Calculated properties

When Y4AgIn3 (space group P4/mmm) is calculated with r2SCAN, the electrons per atom (filled shells, In 5p) is 2.3 and the band centre from the Fermi level (filled shells, In 5p) is -2.10 eV.

We ran r²SCAN with HSE06 band edges on a V_O center in ordered Cd₀.₂₅Zn₀.₇₅O (space group Pmn2₁) (on the 2a site, fractional coordinates 0, 0.8, 0.13) (remark: further charges may be stable) and found that its zero phonon line (hole capture at charge 0) is 1.25 eV, its relaxation energy (hole capture at charge 0) is 0.63 eV, its mean phonon energy (hole capture at charge 0) is 26 meV, its lower bound on the Huang Rhys factor (hole capture at charge 0) is 23.9, its classical barrier to nonradiative capture (hole capture at charge 0) is 0.15 eV and its emission peak if radiative (hole capture at charge 0) is 0.62 eV.

We ran r²SCAN+rVV10 on amorphous 76SnO₂-17In₂O₃-7WO₃ (mol%) (remark: a learned potential made the glass) and found that its mean Born charge (In) is 3.44 e, its mean Born charge (O) is -2.11 e, its mean Born charge (Sn) is 4.13 e and its mean Born charge (W) is 5.75 e.

We ran PBEsol on NaIn₄I₅ (space group R-3m) (ε_biax = +2.4% in the (0001) plane) and found that its energy relative to the unstrained cell is 1.933 meV/atom and its mean in-plane stress, positive in tension is 0.334 GPa.

We ran r2SCAN on TlCuZrSeS₂ (space group Cmcm) and found that its nearest neighbours (Cu–S) is 2.27 Å, its nearest neighbours (Cu–Se) is 2.45 Å, its nearest neighbours (Zr–S) is 2.60 Å and its nearest neighbours (Tl–S) is 3.27 Å.

We ran r²SCAN+U on Ra₂YMoO₆ (space group Immm) and found that its mean Bader charge (Ra) is 1.61 e, its mean Bader charge (Y) is 2.20 e, its mean Bader charge (Mo) is 2.65 e and its mean Bader charge (O) is -1.35 e.

We ran r²SCAN+rVV10 on C₁₂H₁₃BF₂O₄ (space group P-1) and found that its mean electron effective mass is 19.00 electron masses.

We ran r²SCAN+rVV10 and HSE06 on CuN2F2 (space group C2/m) and found that its highest polar longitudinal frequency is 528 cm-1.

We ran r2SCAN on Yb₂ScSbO₆ (space group P2₁/c) and found that its nearest neighbours (Sb–O) is 2.02 Å, its nearest neighbours (Sc–O) is 2.12 Å and its nearest neighbours (Yb–O) is 2.31 Å.

When KNp₃O₉ (space group Pm) is calculated with r2SCAN, the calculated band gap is 0.20 eV.

We ran r²SCAN shifted to the HSE06 gap on AgScS2 (space group R3m) and found that its calculated onset above band gap is 0.70 eV, its onset of direct absorption at 10 per μm is 3.16 eV, its direct absorption at 589 nm is 0.00 per μm and its efficiency of an ideal solar cell 0.5 μm thick by direct absorption is 2.5 %.

We ran r2SCAN on Cu₄SiP₈ (space group I4₁/a) and found that its electrons per atom (filled shells, Cu 3d) is 9.7, its band centre from the valence band top (filled shells, Cu 3d) is -2.67 eV, its electrons per atom (filled shells, Si 3p) is 2.5, its band centre from the valence band top (filled shells, Si 3p) is -5.59 eV, its electrons per atom (filled shells, P 3p) is 3.6 and its band centre from the valence band top (filled shells, P 3p) is -4.45 eV.

When HfTi2GeO8 (space group Cmmm) is calculated with PBEsol, the calculated smallest direct gap is 1.800 eV.

When AgCd(SO₄)₂ (space group C2/m) is calculated with HSE06, the calculated least direct gap is 1.78 eV.

We ran r²SCAN + spin-orbit coupling on electrons as charge carriers in Sr₃SnTe₄ (space group P4/mmm) (remark: The undoped crystal's own electrons and holes change the coefficient by 10 μV/K or more up to 10¹⁸ per cm³ at 900 K, and the second set's often at heavier doping and lower temperature too. Those values hang on the gap, and on giving electrons and holes the same relaxation time. r2SCAN usually makes a gap too narrow. HSE06 gives these bands a gap of 1.06 eV) and found that its Seebeck coefficient at 300 K (doping 1e+18 per cm³) is -406 μV/K, its Seebeck coefficient at 300 K (doping 1e+19 per cm³) is -214 μV/K, its Seebeck coefficient at 300 K (doping 1e+20 per cm³) is -72 μV/K and its Seebeck coefficient at 300 K (doping 1e+21 per cm³) is -42 μV/K.

When a (0001)-oriented HfSe₂ surface (space group R-3m) (Se-terminated, with Hf beneath, from the bulk band edges) is calculated with HSE06, the surface electron affinity is 5.02 eV.

When BiMnF₅ (space group C2/c) is calculated with r²SCAN+U, the energy above hull is 60 meV/atom, the density is 6.49 g/cm³ and the formation energy with spin-orbit coupling is -2.623 eV/atom.

When AgZr2(PO4)3 (space group R-3c) is calculated with r2SCAN, the mean Bader charge (Ag) is 0.77 e, the mean Bader charge (Zr) is 2.82 e, the mean Bader charge (P) is 3.92 e and the mean Bader charge (O) is -1.51 e.

We ran r²SCAN+rVV10 on ferroelectric orthorhombic ZrO₂(100) with a cubic CaTe(100) overlayer and found that its work of separation is 0.632 J/m², its shortest distance across is 2.33 Å and its interface dipole is -0.433 eV.

We ran r2SCAN on MnV₂Se₂S₂ (space group C2/m) (evaluated at temperature T = 600 K) and found that its lattice thermal conductivity (a) is 1.5 W/(m K), its lattice thermal conductivity (b) is 2.5 W/(m K) and its lattice thermal conductivity (c) is 2.0 W/(m K).

We ran r²SCAN+rVV10 on IrPdBi₆ (space group R-3) and found that its mean Bader charge (Ir) is -0.91 e, its mean Bader charge (Pd) is -0.52 e and its mean Bader charge (Bi) is 0.24 e.

When AuRuF₆ (space group C2/m) is calculated with r²SCAN+rVV10, the Neel temperature is 15 K, the mean field temperature is 24 K, the Curie Weiss temperature is -16 K, the magnon bandwidth is 5.0 meV, the fastest magnon speed is 3.0 km/s and the slowest magnon speed is 0.77 km/s.

When tetragonal AgGaSe₂(101) with a tetragonal InGaAs₂(100) [zincblende (110)] overlayer is calculated with r²SCAN+rVV10, the work of separation is 0.59 J/m², the shortest distance across is 2.43 Å and the interface dipole is -0.47 eV.

When Ti₃W (space group Fm-3m) is calculated with r2SCAN, the bulk modulus is 153 GPa.

We ran r²SCAN+rVV10 with HSE06 band edges on orthorhombic K₂PtS₂(011)/tetragonal Cu₂ZnGeSe₄(001) and found that its valence offset (film less substrate) is -0.43 eV and its conduction offset (film less substrate) is 1.18 eV.

When Y₅PtAu₂ (space group Pbam) is calculated with r2SCAN, the width of hyperbolic range is 0.00 eV and the mean interband ε2 from 800 to 2500 nm is 36.

When Pb3S2Se (space group C2/c) (-2.4% biaxial strain in the (001) plane) is calculated with r2SCAN, the longest distance from S to its first shell of neighbours is 3.015 Å and the strain normal to the (001) plane is 2.458 %.

When Na2CdPdCl6 (space group P1) is calculated with HSE06, the calculated least direct gap is 2.81 eV and the calculated band gap with spin-orbit coupling is 2.65 eV.

When InMo3Se3 (space group P63/m) is calculated with r²SCAN + spin-orbit coupling (remark: The undoped crystal's own electrons and holes change the coefficient by 10 μV/K or more up to 10²⁰ per cm³ at 300 K, up to 10²⁰ at 600 K and up to 10²⁰ at 900 K, and the second set's often at heavier doping and lower temperature too. Those values, of which some even have their sign reversed, hang on the overlap, and on giving electrons and holes the same relaxation time. r2SCAN can close a real gap. HSE06 gives these bands no gap), the undoped conductivity over relaxation time (a, 300 K) is 0.47 ×10¹⁸ per Ω m s, the undoped conductivity over relaxation time (a, 600 K) is 0.48 ×10¹⁸ per Ω m s, the undoped conductivity over relaxation time (a, 900 K) is 0.60 ×10¹⁸ per Ω m s, the undoped conductivity over relaxation time (c, 300 K) is 180 ×10¹⁸ per Ω m s, the undoped conductivity over relaxation time (c, 600 K) is 200 ×10¹⁸ per Ω m s and the undoped conductivity over relaxation time (c, 900 K) is 200 ×10¹⁸ per Ω m s.

We ran r²SCAN+rVV10 on AgIn₃As₂S₂ (space group P-4m2) and found that its rms displacement at 298 K (S, c) is 0.121 Å and its rms displacement at 298 K (S, perpendicular to c) is 0.130 Å.

We ran PBEsol on LiAgPbSnS₂Se₂ (space group P1) and found that its hole mass (harmonic mean over directions) is 0.634 m_e, its shear modulus (Hill average) is 12.40 GPa, its Young's modulus (Hill average) is 32.89 GPa, its highest zone-centre vibration of the computed cell is 364.2 cm⁻¹, its energy of mixing from Li2PbSnS2Se2 and Ag2PbSnS2Se2 in the C2 structure is 9.002 meV/atom and its Poisson's ratio (Hill average) is 0.326.

When CaMg₂TcN₄ (space group Pmn2₁) is calculated with r²SCAN shifted to the HSE06 gap, the calculated onset above band gap is 0.01 eV, the onset of direct absorption at 10 per μm is 1.43 eV, the direct absorption at 589 nm is 2.8 per μm and the efficiency of an ideal solar cell 0.5 μm thick by direct absorption is 30.5 %.